SCAN gives YPdAu4 [F-43m] (remark: doubtful: it includes the strain energy of another functional's geometry) an enthalpy of formation of -0.57 eV atom⁻¹.

r²SCAN predicts that CaScAgSn [F-43m] has a B0 of 61 GPa.